Computed values

Crystal & Symmetry & Functional & Result \\
\hline
RbAgO & I4/mmm & PET-OMat-S (machine-learned potential) & cell volume V (24 atoms) 612.9 Å³ \\
rock-salt MgSe & Fm-3m & optB88-vdW & unit cell volume 170.1 Å³; number of atoms in the cell 8; volume per atom 21.26 Å³ \\
FeNi & Pm-3m & PBEsol & unit-cell volume (2 atoms) 22.07 Å³; volume per atom 11.03 Å³ \\
Ca$_4$SiTe$_2$ & I-42d & r2SCAN & conventional cell volume 817.0 Å³; number of formula units Z 4 \\